According to HSE06, AlAsO4 (space group I41md) has an energy of formation of -2.02 eV per atom. As measured, AlAsO4 (P3121) has a formation enthalpy of -1431.1 kJ/mol (298.15 K).

At the PBE level, SnTe2S6 (space group P-31m) shows an energy of formation of -0.07 eV per atom.

According to SevenNet-l3i5 (machine-learned potential), the Ti-Mo-Co compound TiMoCo6 (space group P-6m2) has an energy of formation of -0.20 eV per atom.

According to HSE06, the thallium gold iodide TlAuI2 (space group P42/m) has an energy of formation of -0.40 eV per atom.

According to r²SCAN, the copper nickel oxide CuNiO2 (space group P3121) has an energy of formation of -0.92 eV per atom.

According to r²SCAN+rVV10, LiAgAs2Te4 (space group Cm) has an energy of formation of -0.21 eV per atom.

According to HSE06, the lithium strontium arsenide LiSrAs (space group Pnma) has an energy of formation of -1.14 eV per atom.

According to AM05, Hf2NbCN2 (space group I4mm) (remark: doubtful: it includes the strain energy of another functional's geometry) has an energy of formation of -1.51 eV per atom.

According to r²SCAN, the scandium zirconium oxide Sc2Zr2O7 (space group Cm) has an energy of formation of -3.75 eV per atom.

At the RPBE level, the lead zinc sulfide PbZnS2 (space group P-4m2) shows an energy of formation of -0.49 eV per atom.

At the r²SCAN level, alpha-PdBi2 (space group C2/m) shows an energy of formation of -0.20 eV per atom.

According to r²SCAN, the Rh-Au-Be compound Rh5AuBe4 (space group P4/mmm) has an energy of formation of -0.46 eV per atom.

According to r²SCAN, the Ca-Pt-Al compound CaPtAl (space group Cmcm) has an energy of formation of -0.97 eV per atom.

At the PBE level, the lanthanum nickel nitride La3Ni2N3 (space group I4/mmm) shows an energy of formation of -0.98 eV per atom.

According to PBE, the lithium copper antimonide Li2CuSb (space group F-43m) has an energy of formation of -0.43 eV per atom.

According to rev-vdW-DF2, BaI2F (space group P4/nmm) has an energy of formation of -2.20 eV per atom.

According to r²SCAN, Ho5Pd2Bi (space group I4/mcm) has an energy of formation of -0.78 eV per atom.

At the r²SCAN level, Li4BN2(N3) (space group R-3m) shows an energy of formation of -0.55 eV per atom.

At the r²SCAN level, the Pd-Cu-Cd compound Pd2CuCd (space group Fm-3m) shows an energy of formation of -0.29 eV per atom.

At the r²SCAN level, Ba2NF (space group I41/amd) shows an energy of formation of -1.93 eV per atom.

According to r²SCAN+U, the strontium manganese oxide SrMn2O5 (space group Cmmm) has an energy of formation of -2.14 eV per atom.

According to r²SCAN, zirconium cobalt hydride (space group Cmcm) has an energy of formation of -0.44 eV per atom.

According to r²SCAN+rVV10, the potassium tin hydride KSnH3 (space group Cm) has an energy of formation of -0.10 eV per atom.

At the PBEsol level, InGaScAl3N6 (space group Cm) shows an energy of formation of -1.11 eV per atom.

According to r²SCAN, CaZnOSe (space group P63mc) has an energy of formation of -2.01 eV per atom.

According to r²SCAN, dolomite-type BaSn(BO3)2 has an energy of formation of -2.61 eV per atom.

According to r²SCAN, La2RuCuH2 (space group R3m) has an energy of formation of -0.34 eV per atom.

At the r²SCAN level, the titanium tantalum carbide TiTaC (space group P3m1) shows an energy of formation of -0.72 eV per atom.

According to r²SCAN, palladium diarsenide (space group Pnnm) has an energy of formation of -0.32 eV per atom.

According to r²SCAN, the Sc-Os-Al compound Sc3Os2Al (space group P4/mmm) has an energy of formation of -0.51 eV per atom.

At the r²SCAN level, Bi2SiO5 (space group Cmc21) shows an energy of formation of -1.99 eV per atom.

At the r²SCAN+rVV10 level, KLaSiSe4 (space group P21) shows an energy of formation of -1.50 eV per atom.